DFT results

| Formula | Symmetry | Theory | Result |
|---|---|---|---|
| Zn2Sn2AsSb3 | C2 | DFT-r2SCAN | volume of the unit cell 478.3 Å³; number of formula units Z 2 |
| ZnHg3S4 | Amm2, orthorhombic | Stillinger-Weber (force field) | volume of the unit cell (16 atoms) 379.9 Å³ |
| Li2ScPuS4 | P2/m | DFT-r2SCAN | volume of the unit cell (Z = 1) 157.8 Å³; volume per atom 19.72 Å³ |
| C4H15B11Br6Sn | P-1, triclinic | HSE06+D3 | volume of the unit cell (Z = 2) 1025 Å³; volume per atom 13.85 Å³ |
| hcp Sc | P63/mmc | DFT-PBEsol | volume of the unit cell 47.30 Å³; number of atoms in the cell 2 |
| Pt3Ti2ZrSi3 | P3m1, trigonal | DFT-r2SCAN | volume of the unit cell (9 atoms) 158.2 Å³ |
| W3PbCs2O12 | R32, rhombohedral | DFT-r2SCAN | volume of the unit cell (hexagonal axes, Z = 3) 868.3 Å³; volume per atom 16.08 Å³ |
| VHf2AlO8 | I-4, tetragonal | DFT-PBE | volume of the unit cell (24 atoms) 252.4 Å³ |
| GaIr | Pnma, orthorhombic | DFT-r2SCAN | volume of the unit cell (Z = 4) 120.8 Å³ |
| AlCo2Nb | P4/mmm, tetragonal | PET-OMat-S (machine-learned potential) | volume of the unit cell 51.70 Å³; number of formula units Z 1; volume per atom 12.92 Å³ |
| spinel Cr2CdS4 | - | AM05 | volume of the unit cell (Z = 8) 1051 Å³; volume per atom 18.76 Å³ |
| BiBaSe2Br | I4mm, tetragonal | PBE+D3(BJ) | volume of the unit cell (Z = 2) 351.5 Å³; volume per atom 35.15 Å³ |
| Y8Si11 | Imm2, orthorhombic | DFT-r2SCAN | volume of the unit cell (38 atoms) 779.8 Å³; volume per atom 20.52 Å³ |
| Bi2O3 | C2/c, monoclinic | DFT-PBE | volume of the unit cell 697.6 Å³; number of atoms in the cell 40; volume per atom 17.44 Å³ |
| MoLiRbO4 | P63, hexagonal | MACE-MPA-0 (machine-learned potential) | volume of the unit cell 268.7 Å³; number of formula units Z 2 |
| CdZn2MgCa | I-4m2, tetragonal | DFT-r2SCAN | volume of the unit cell 217.4 Å³; number of formula units Z 2 |
| SbNO | Cc | DFT-HSE06 | volume of the unit cell (Z = 4) 249.7 Å³; volume per atom 20.81 Å³ |
| Cd3MgSeTe3 | R3m, rhombohedral | r2SCAN+D4 | volume of the unit cell (hexagonal axes) 782.9 Å³; number of formula units Z 3; volume per atom 32.62 Å³ |
| HgZn3Te4 | R3m | r2SCAN+rVV10 | volume of the unit cell (hexagonal axes) 712.4 Å³; number of atoms in the cell 24; volume per atom 29.68 Å³ |
| Ni2CaO3 | Immm, orthorhombic | DFT-PBEsol | volume of the unit cell 123.3 Å³; number of formula units Z 2 |
| Pt2Ir3Ru3P4 | P-43m, cubic | DFT-r2SCAN | volume of the unit cell (12 atoms) 171.5 Å³; volume per atom 14.29 Å³ |
| Ru2Te | P63/mmc, hexagonal | DFT-r2SCAN | volume of the unit cell (6 atoms) 106.2 Å³ |
| LaTa2Ge2C | P4/mmm | DFT-r2SCAN | volume of the unit cell (6 atoms) 109.2 Å³; volume per atom 18.19 Å³ |
| AlIn3As2Sb2 | P3m1, trigonal | PET-OMat-S (machine-learned potential) | volume of the unit cell 251.1 Å³; number of atoms in the cell 8 |
| Rh3ScO6 | R3, rhombohedral | DFT-r2SCAN | volume of the unit cell (hexagonal axes, 30 atoms) 325.8 Å³ |
| Ag2SrGe2 | I4/mmm, tetragonal | DFT-r2SCAN | volume of the unit cell (Z = 2) 215.2 Å³ |
| Cd5HgS3Se3 | P3m1, trigonal | Stillinger-Weber (force field) | volume of the unit cell 315.3 Å³; number of formula units Z 1 |
| Al2LaYO6 | P-3m1, trigonal | DFT-r2SCAN | volume of the unit cell (Z = 1) 126.0 Å³; volume per atom 12.60 Å³ |
| Mo5Ti3 | P4/mmm, tetragonal | EAM (force field) | volume of the unit cell (Z = 1) 129.2 Å³ |
| RhSi | P21/c, monoclinic | DFT-r2SCAN | volume of the unit cell (8 atoms) 109.4 Å³ |
| MgPbSeTe | R3m, rhombohedral | PET-MAD-S 1.6 (machine-learned potential) | volume of the unit cell (hexagonal axes, Z = 3) 333.2 Å³ |
| CsPO3 | Pbcm, orthorhombic | r2SCAN+rVV10 | volume of the unit cell (Z = 4) 405.8 Å³; volume per atom 20.29 Å³ |